Calculated properties

AlInAs₂(001) (P-4m2) [zincblende (100)] deposited on ZnFe₂O₄(100) (Fd-3m) by r2SCAN+rVV10 => W_sep 1.63 J/m^2, shortest interatomic distance across the interface 2.19 angstrom, interface dipole potential -0.89 eV
NaBr(100) (Fm-3m) deposited on CdZnTe₂(001) (P-4m2) [zincblende (100)] by r2SCAN+rVV10 => W_sep 0.23 J/m^2, shortest interatomic distance across the interface 2.76 angstrom, interface dipole potential -0.98 eV
Pnma Ir2Si(100) on Fm-3m Pd(100) by r2SCAN+rVV10 => W_sep 4.26 J/m^2, shortest interatomic distance across the interface 2.42 angstrom, Φ(film) − Φ(substrate) -0.65 eV
ZnTe(110) (F-43m) deposited on CaO(100) (Fm-3m) by r2SCAN+rVV10 => W_sep 0.361 J/m^2, shortest interatomic distance across the interface 1.98 angstrom, interface dipole potential 1.91 eV
C(100) (Fd-3m) deposited on AlF₃(01-12) (R-3c) by r2SCAN+rVV10 => W_sep 0.422 J/m^2, shortest interatomic distance across the interface 2.55 angstrom, interface dipole potential -0.309 eV
Pnna GeAsSe(001) on R-3m BaTiF6(10-10) by r2SCAN+rVV10 => W_sep 0.181 J/m^2, shortest interatomic distance across the interface 2.99 angstrom, interface dipole potential -0.0496 eV
MoN(10-10) (P6₃mc) deposited on Ti₃AlC(100) (Pm-3m) by r2SCAN+rVV10 => W_sep 4.46 J/m^2, shortest interatomic distance across the interface 1.85 angstrom, Φ(film) − Φ(substrate) -0.203 eV
BaF₂(111) (Fm-3m) deposited on AgGaTe₂(101) (I-42d), lattice match 2 by r2SCAN+rVV10 => W_sep 0.253 J/m^2, shortest interatomic distance across the interface 1.89 angstrom, interface dipole potential -0.684 eV
Fm-3m LiF(100) on Ia-3 Sc2O3(110) by r2SCAN+rVV10 => W_sep 0.768 J/m^2, shortest interatomic distance across the interface 1.91 angstrom, interface dipole potential -0.164 eV
I4/m Ti5Se4(110) on P21/c ZrO2(11-1) by r2SCAN+rVV10 (remark: this method failed a lab check: work of separation) => W_sep 1.21 J/m^2
Ge₂Sb₂Te₅(0001) (P-3m1) deposited on BaMg₂Sb₂(0001) (P-3m1) by r2SCAN+rVV10 => W_sep 0.42 J/m^2, shortest interatomic distance across the interface 3.04 angstrom, interface dipole potential 0.00 eV
Ti₃AlN(110) (Pm-3m) deposited on ZnSnAs₂(110) (I-42d) by r2SCAN+rVV10 (remark: this method failed a lab check: work of separation) => W_sep 3.33 J/m^2
WC(10-11) (P-6m2) deposited on TiSi₂(111) (Fddd) by r2SCAN+rVV10 => W_sep 3.78 J/m^2, shortest interatomic distance across the interface 1.94 angstrom, Φ(film) − Φ(substrate) -0.38 eV
P-62m TaN(10-11) on Fm-3m Cu(110) by r2SCAN+rVV10 => W_sep 2.62 J/m^2, shortest interatomic distance across the interface 1.87 angstrom, Φ(film) − Φ(substrate) -0.439 eV
Ca₂SiO₄(100) (Pnma) deposited on CdSe(11-20) (P6₃mc) by r2SCAN+rVV10 => W_sep 0.53 J/m^2, shortest interatomic distance across the interface 2.32 angstrom, interface dipole potential -1.57 eV
SnO₂(101) (P4₂/mnm) deposited on Ba₃W₂O₉(11-20) (R-3c) by r2SCAN+rVV10 => W_sep 0.94 J/m^2, shortest interatomic distance across the interface 2.19 angstrom, interface dipole potential 2.91 eV